rhombohedral VS2 (vanadium(IV) sulfide) (R-3m, rhombohedral) was studied in r²SCAN + spin-orbit coupling, where its orbital moment of V for c-axis magnetisation equals -0.014 Bohr magnetons and its V orbital magnetic moment (spin quantization axis along a) equals -0.018 Bohr magnetons.